DFT results

SrBaPBr (R3m, #160) was studied in r2SCAN+rVV10, where its volume of the unit cell (hexagonal axes, 12 atoms) equals 408.2 Å³.